Simulation summary

When the nickel cobalt molybdenum sulfide NiCoMoS4 in I-42d is calculated with PET-OMat, harmonic, on a structure that the potential relaxed and DFT didn't, the ω_upper/ω_lower of the lowest phonon gap (MLIP, 1 if none) is 1.02, the MLIP zero-point energy E_ZPE is 47.8 meV per atom and the vibrational contribution to the entropy at T = 298 K (ML potential) is 165.2 J/(mol K).

When the magnesium cobalt antimonide MgCoSb in P4/nmm is calculated with r2SCAN, the hull distance is 97 meV per atom, the atomisation energy per atom is 3.21 eV per atom, the DOS(EF) is 0.44 per eV per atom, the bare Sommerfeld coefficient is 3.12 mJ/(mol K²), the density is 6.24 g/cm³ and the SOC-corrected formation energy is -0.210 eV per atom.

When MgPdBi2 in P-3m1 is calculated with PET-MAD, harmonic, at constant volume, on a structure that the potential relaxed and DFT didn't, the harmonic vibrational heat capacity at T = 298 K using a machine-learning force field (MLFF) is 96.8 J/(mol K).

When HfTi6Sn4 intermetallic in R-3m is calculated with PBEsol+DMFT, the Sommerfeld coefficient γ is 37.66 mJ/(mol K²).

We ran r2SCAN on Li2SeO4·H2O in P2_1 and found that its heat capacity Cv at 50 K is 30 J/(mol K), its heat capacity Cv at 100 K is 65 J/(mol K), its heat capacity Cv at 200 K is 122 J/(mol K), its heat capacity Cv at 298 K is 158 J/(mol K), its heat capacity Cv at 600 K is 205 J/(mol K) and its heat capacity Cv at 1000 K is 223 J/(mol K).

We ran r²SCAN+rVV10 on the silver tin chloride Ag3SnCl8 in C222 and found that its heat capacity Cv at 50 K is 121 J/(mol K), its heat capacity Cv at 100 K is 209 J/(mol K), its heat capacity Cv at 200 K is 269 J/(mol K), its heat capacity Cv at 298 K is 284 J/(mol K), its heat capacity Cv at 600 K is 295 J/(mol K) and its heat capacity Cv at 1000 K is 298 J/(mol K).

When Al2 Fe1 O8 Te1 in Cmmm is calculated with r²SCAN+U, the vibrational entropy at 50 K is 2 J/(mol K), the vibrational entropy at 100 K is 19 J/(mol K), the vibrational entropy at 200 K is 80 J/(mol K), the vibrational entropy at 298 K is 149 J/(mol K), the vibrational entropy at 600 K is 314 J/(mol K) and the vibrational entropy at 1000 K is 456 J/(mol K).

When Sc3Mg2Al intermetallic in P4/mmm is calculated with r2SCAN, the hull distance is 19 meV per atom, the atomisation energy per atom is 3.38 eV per atom, the DOS(EF) is 0.61 per eV per atom, the bare Sommerfeld coefficient is 8.64 mJ/(mol K²) and the density is 2.67 g/cm³.

When V6PtGa in Amm2 is calculated with r2SCAN, the hull distance is 99 meV per atom, the atomisation energy per atom is 4.86 eV per atom, the DOS(EF) is 0.80 per eV per atom, the bare Sommerfeld coefficient is 15.12 mJ/(mol K²), the density is 8.65 g/cm³ and the SOC-corrected formation energy is -0.292 eV per atom.

When the barium yttrium silicide BaYSi2 in Cmcm is calculated with r2SCAN, the hull distance is 42 meV per atom, the atomisation energy per atom is 4.55 eV per atom, the DOS(EF) is 0.14 per eV per atom, the bare Sommerfeld coefficient is 1.32 mJ/(mol K²) and the density is 4.32 g/cm³.

When Pd3AuIn intermetallic in Cmcm is calculated with r2SCAN, the hull distance is 88 meV per atom, the atomisation energy per atom is 3.96 eV per atom, the DOS(EF) is 0.41 per eV per atom, the bare Sommerfeld coefficient is 4.80 mJ/(mol K²), the density is 12.51 g/cm³ and the SOC-corrected formation energy is -0.334 eV per atom.

When YRh3Sn2 intermetallic in P6mm is calculated with PBEsol+DMFT, the Sommerfeld coefficient γ is 3.840 mJ/(mol K²).

We ran PBEsol+DMFT on VIr intermetallic in Cmcm and found that its Sommerfeld coefficient γ is 3.438 mJ/(mol K²).

We ran PBEsol+DMFT on the strontium nickel copper antimonide Sr2Ni4CuSb3 in P-4m2 and found that its Sommerfeld coefficient γ is 19.54 mJ/(mol K²).

We ran r2SCAN on TiV7 in R-3m and found that its hull distance is 28 meV per atom, its atomisation energy per atom is 4.65 eV per atom, its DOS(EF) is 1.36 per eV per atom, its bare Sommerfeld coefficient is 25.68 mJ/(mol K²) and its density is 5.96 g/cm³.

When Mo1 S2 Se2 V1 in P3m1 (4 GPa) is calculated with PBEsol+DMFT, the Sommerfeld coefficient γ is 12.954 mJ/(mol K²).

We ran PBEsol+DMFT on the lanthanum cobalt germanide LaCoGe6 in P4/mmm and found that its Sommerfeld coefficient γ is 12.912 mJ/(mol K²).

When the gallium plutonium bromide Ga2PuBr5 in Fmmm is calculated with r²SCAN+rVV10, the hull distance is 135 meV per atom, the atomisation energy per atom is 3.29 eV per atom, the DOS(EF) is 0.016 per eV per atom, the bare Sommerfeld coefficient is 0.32 mJ/(mol K²), the density is 4.47 g/cm³ and the SOC-corrected formation energy is -1.131 eV per atom.

When Sc2PdZn5 intermetallic in Cmcm is calculated with r2SCAN, the hull distance is 78 meV per atom, the atomisation energy per atom is 2.84 eV per atom, the DOS(EF) is 0.42 per eV per atom, the bare Sommerfeld coefficient is 7.92 mJ/(mol K²) and the density is 6.51 g/cm³.

We ran r2SCAN on MnCo2 in C2/m and found that its hull distance is 67 meV per atom, its atomisation energy per atom is 4.31 eV per atom, its DOS(EF) is 0.55 per eV per atom, its bare Sommerfeld coefficient is 3.90 mJ/(mol K²) and its density is 8.08 g/cm³.

When Mg2RhAg2 intermetallic in Cmmm is calculated with r2SCAN, the hull distance is 74 meV per atom, the atomisation energy per atom is 3.16 eV per atom, the DOS(EF) is 0.26 per eV per atom, the bare Sommerfeld coefficient is 3.05 mJ/(mol K²) and the density is 7.11 g/cm³.

When Y5Ti3N8 in R-3m (-0.8% uniaxial strain along [1-100]) is calculated with PBEsol+DMFT, the Sommerfeld coefficient γ is 13.28 mJ/(mol K²).

We ran r²SCAN+rVV10 on the barium phosphide Ba5P9 in Fdd2 and found that its hull distance is 0.0 meV per atom, its atomisation energy per atom is 4.13 eV per atom, its DOS(EF) is 0.20 per eV per atom, its bare Sommerfeld coefficient is 6.6 mJ/(mol K²) and its density is 4.20 g/cm³.

When Ta2Nb3Au intermetallic in Cmmm is calculated with PBEsol+DMFT, the Sommerfeld coefficient γ is 13.842 mJ/(mol K²).

We ran r2SCAN on HoNi4P2 in P42/mnm and found that its hull distance is 3 meV per atom, its DOS(EF) is 0.70 per eV per atom, its bare Sommerfeld coefficient is 11.62 mJ/(mol K²) and its density is 8.69 g/cm³.

We ran r2SCAN on SrNiSn3 intermetallic in I4mm and found that its heat capacity Cv at 50 K is 57.5 J/(mol K), its heat capacity Cv at 100 K is 97.0 J/(mol K), its heat capacity Cv at 200 K is 116.5 J/(mol K), its heat capacity Cv at 298 K is 121.0 J/(mol K), its heat capacity Cv at 600 K is 123.5 J/(mol K) and its heat capacity Cv at 1000 K is 124.5 J/(mol K).

When BaGaTaO5 in C2/c is calculated with r2SCAN, the heat capacity Cv at 50 K is 29.6 J/(mol K), the heat capacity Cv at 100 K is 70.4 J/(mol K), the heat capacity Cv at 200 K is 126.4 J/(mol K), the heat capacity Cv at 298 K is 155.2 J/(mol K), the heat capacity Cv at 600 K is 185.6 J/(mol K) and the heat capacity Cv at 1000 K is 194.4 J/(mol K).

When Ca8Rh2Pd in Cm is calculated with r2SCAN, the hull distance is 71 meV per atom, the atomisation energy per atom is 3.18 eV per atom, the DOS(EF) is 0.61 per eV per atom, the bare Sommerfeld coefficient is 15.8 mJ/(mol K²) and the density is 3.22 g/cm³.

We ran PBEsol+DMFT on NiAu2Zn3 intermetallic in P4/mmm and found that its Sommerfeld coefficient γ is 4.890 mJ/(mol K²).

We ran PBEsol+DMFT at 600 K with a fixed double counting on Nb2V4InSn intermetallic in P4/mmm (double counting: fixed, bands: pbesol, kelvin: 600) and found that its magnetic-ion contribution to the states at the poorer edge of the DMFT gap (0 if there is no gap or a wide band sets it) is 0.00 % and its electronic heat capacity coefficient by DMFT is 43.2 mJ/(mol K²).

We ran r2SCAN on the molybdenum iron boride MoFeB in Pmma and found that its hull distance is 61 meV per atom, its atomisation energy per atom is 5.81 eV per atom, its DOS(EF) is 0.36 per eV per atom, its bare Sommerfeld coefficient is 2.58 mJ/(mol K²) and its density is 8.55 g/cm³.

We ran r2SCAN on Ti4PdPt intermetallic in P4/mmm and found that its hull distance is 45 meV per atom, its atomisation energy per atom is 5.36 eV per atom, its DOS(EF) is 0.53 per eV per atom, its bare Sommerfeld coefficient is 7.50 mJ/(mol K²), its density is 8.58 g/cm³ and its SOC-corrected formation energy is -0.599 eV per atom.